Crystal; Symmetry; System; Theory; Remark; Result
rhombohedral BeHg3S2Te2; R3m, rhombohedral; -; MACE-MPA-0 (machine-learned potential); without LO-TO splitting; highest zone-center phonon 499 cm⁻¹
Nb1.5Sb0.5O5; C2/c, monoclinic; random solid solution; r2SCAN; -; "mixing energy -6.9 meV/atom; interaction parameter -0.129 eV per shared site; density 5.57 g/cm³; volume above Vegard's law -0.1 %"
orthorhombic NaP; P212121, orthorhombic; -; r2SCAN; -; mean longitudinal polar phonon 20 meV
tetragonal BaPt2Al2; P4/nmm, tetragonal; (100) surface, 11.1 Å film; rev-vdW-DF2; -; work function 3.52 eV
trigonal Ra3Fe2AmO9; P-3m1, trigonal; -; r2SCAN+U; -; hole mass (in the ab plane) 24 m_e
trigonal AuGaP2Se6; P-31c, trigonal; -; rMS-RPBEl; -; calculated smallest direct gap 0.466 eV
hexagonal Hf6AlBi2; P-62m, hexagonal; -; r2SCAN; -; "colour CIELAB (L*) 79; colour CIELAB (a*) -6; colour CIELAB (b*) 13; colour CIELAB (C*) 14"
Ba2CaTcO6; I4/m; -; PET-OMat-S (machine-learned potential); -; lowest optical phonon at the zone centre (negative if imaginary) 32.57 cm⁻¹
triclinic Nb2Se9; P-1, triclinic; N_Se defect, site 2i at 0.08 0.84 0.17; r2SCAN+rVV10 with HSE06 band edges; -; emission width at 300 K (hole capture at charge -1) 0.33 eV
monoclinic Rb6Au2IBr3; C2, monoclinic; -; PBEsol; -; "lowest optical phonon at the zone centre (negative if imaginary) 30.94 cm⁻¹; mean electronic relative permittivity 3.012; long-wavelength refractive index (mean over directions) 1.736"
orthorhombic PrNiIn4; Cmcm, orthorhombic; -; r2SCAN; -; "field gradient Vzz (Ni) -1.37 ×10²¹ V/m²; field gradient's asymmetry (Ni) 0.41; quadrupole coupling size (Ni) 5.38 MHz; highest NQR line (Ni) 2.77 MHz"
monoclinic Zn2Sn2Sb3As; C2, monoclinic; -; r2SCAN+rVV10; -; "mean Bader basin volume (Zn) 18.1 Å³; mean Bader basin volume (Sn) 28.8 Å³; mean Bader basin volume (Sb) 37.0 Å³; mean Bader basin volume (As) 30.8 Å³"
orthorhombic Gd3Cu4Sn4; Immm, orthorhombic; -; r2SCAN; -; sizes of spin moments (with spin-orbit coupling, Gd) 7.09 μB
trigonal HfSiC2; P3m1, trigonal; +1% uniaxial strain along [0001]; PET-OMAD-S+D3(BJ) (machine-learned potential); -; volume 12.8 Å³ per atom
orthorhombic BaMg2Ga6; Immm, orthorhombic; (100) surface, 4.3 Å film; HSE06; -; density of states within about 0.2 eV of the Fermi level 0.253 states/eV per atom
triclinic CuAuF5; P-1, triclinic; (010) surface, terminated by a half layer of Au over F, from the bulk band edges; r2SCAN; -; surface electron affinity 6.82 eV
rhombohedral V3Fe2Ga2; R-3m, rhombohedral; -; r2SCAN; -; "electrons per atom (filled shells, V 3d) 4.0; band centre from the Fermi level (filled shells, V 3d) -1.92 eV; electrons per atom (filled shells, Fe 3d) 6.9; band centre from the Fermi level (filled shells, Fe 3d) -2.50 eV; electrons per atom (filled shells, Ga 4s) 1.2; band centre from the Fermi level (filled shells, Ga 4s) -7.73 eV"
tetragonal Cd5TeS4; I-4m2, tetragonal; -; r2SCAN+rVV10; -; "mean Bader charge (Cd) 0.87 e; mean Bader charge (Te) -0.61 e; mean Bader charge (S) -0.93 e"
CuGaC4N4; P-43m; -; LAK; doubtful; hole mass (harmonic mean over directions) 5.325 m_e
Mg2Rh4SnGe; P4/mmm; -; r2SCAN; -; "reflectance (450 nm) 43 %; reflectance (550 nm) 49 %; reflectance (633 nm) 47 %; reflectance (650 nm) 47 %"
tetragonal Sr2Pd4GeSi3; P-4m2, tetragonal; -; r2SCAN; -; "states at the Fermi level per eV per atom of its element (Sr 4d) 0.43; states at the Fermi level per eV per atom of its element (Pd 4d) 0.27; states at the Fermi level per eV per atom of its element (Ge 4s) 0.062; states at the Fermi level per eV per atom of its element (Ge 4p) 0.42; states at the Fermi level per eV per atom of its element (Si 3p) 0.55"
triclinic C4H8AsOPS2; P-1, triclinic; -; r2SCAN+rVV10; -; "elastic constant (C44) 11.1 GPa; elastic constant (C55) 6.7 GPa; elastic constant (C66) 9.7 GPa; elastic constant (C14) 0.5 GPa; elastic constant (C15) 1.0 GPa; elastic constant (C16) -1.7 GPa"
La5AgAl4; P4/mmm; -; r2SCAN; -; "plasma frequency 2.60 eV; rms Fermi velocity 3.74 ×10⁵ m/s; resistivity times mean free path 31.4 ×10⁻¹⁶ Ω m²; lowest plasma frequency 1.98 eV; highest plasma frequency 2.85 eV; resistivity times mean free path along best axis 25.7 ×10⁻¹⁶ Ω m²"
Ti2Ge3; Cmce; -; r2SCAN; -; "mean Bader basin volume (Ti) 10.9 Å³; mean Bader basin volume (Ge) 20.7 Å³"
WPt2Ni; Pmmm; -; PBEsol; -; volume 14.0 Å³ per atom
orthorhombic Cs2Rb2K3NaS4; Fmm2, orthorhombic; -; HSE06; -; calculated smallest direct gap 3.191 eV
rhombohedral Cu2MgSn3S8; R-3m, rhombohedral; -; r2SCAN; -; "strongest infrared line 227 cm-1; strongest infrared line's intensity 1532 km/mol; total infrared intensity 4500 km/mol; highest polar longitudinal frequency 364 cm-1"
orthorhombic CrOs3Al2; Cmmm, orthorhombic; -; SevenNet-0 (machine-learned potential); -; volume 13.5 Å³ per atom
orthorhombic AgSn2P3; Cmc21, orthorhombic; -; HSE06+D3; -; magnetic moment 0.00 μB per atom
monoclinic BaSnS2; P21/c, monoclinic; conduction electrons; r2SCAN with spin–orbit coupling; -; "Seebeck coefficient at 900 K (doping 1e+18 per cm³) -680 μV/K; Seebeck coefficient at 900 K (doping 1e+19 per cm³) -482 μV/K; Seebeck coefficient at 900 K (doping 1e+20 per cm³) -288 μV/K; Seebeck coefficient at 900 K (doping 1e+21 per cm³) -117 μV/K"
tetragonal LuTi2Mn3; P4/mmm, tetragonal; -; r2SCAN; doubtful; lowest optical phonon at the zone centre (negative if imaginary) 64.62 cm⁻¹
orthorhombic CrUO4; Pbcn, orthorhombic; at 300 K; r2SCAN+U; -; "lattice thermal conductivity 11 W/(m K); isotopically pure lattice thermal conductivity 11 W/(m K); lattice thermal conductivity in 100 nm grains 6.3 W/(m K); lattice thermal diffusivity 4.1 mm²/s; isochoric heat capacity 2.63 MJ/(m³ K); heat capacity weighted anharmonic linewidth percent of frequency 0.93"